With r2SCAN, we obtain for Rh2HfIn [No. 225] a Fermi-level DOS including spin-orbit effects of 0.75 per eV per atom.